Crystal & Symmetry & System & Theory & Remark & Result \\
\hline
Sc$_2$MoMn & P4mm, No. 99 & - & r2SCAN meta-GGA & - & reflectance (450 nm) 50 %; reflectance (550 nm) 52 %; reflectance (633 nm) 53 %; reflectance (650 nm) 54 % \\
amorphous B57La31Al12 oxide & - & - & r2SCAN+rVV10 & a learned potential made the glass & density 4.030 g/cm³; Young's modulus 66.753 GPa; mean coordination of the cations 4.746; mean bond length 2.031 Å; formation energy -3.072 eV/atom \\
o-HfO$_2$ & Pca2$_1$, No. 29 & C incorporated on the Hf sublattice (CHf) & r2SCAN with HSE06 band edges & further charges may be stable & unpaired electrons (charge -4) 0.00 \\
Co$_2$As$_2$O$_5$ & P$\bar{1}$, No. 2 & - & r2SCAN+U & - & mean Bader basin volume (Co) 10.1 Å³; mean Bader basin volume (As) 17.3 Å³; mean Bader basin volume (O) 13.3 Å³ \\
V$_4$W$_3$Cr$_2$ & C2/m, No. 12 & - & r2SCAN meta-GGA & - & states at the Fermi level per eV per atom of its element (V 3d) 0.86; states at the Fermi level per eV per atom of its element (W 5d) 0.36; states at the Fermi level per eV per atom of its element (Cr 3d) 0.49 \\
Rb2AgHoF6 & P4/mcc & - & HSE06 hybrid DFT & - & largest spin moment on one atom 3.927 μB \\
cubic Na$_2$Se(111) on a cubic RuS$_2$(100) substrate & - & - & r2SCAN+rVV10 with HSE06 band edges & - & valence offset (film less substrate) 0.575 eV; conduction offset (film less substrate) 1.77 eV \\
BaLuCuFeO$_5$ & P4mm, No. 99 & - & r2SCAN meta-GGA & - & Neel temperature 434 K; mean field temperature 814 K; Curie Weiss temperature -831 K; magnon bandwidth 467 meV; fastest magnon speed 46 km/s; slowest magnon speed 16 km/s \\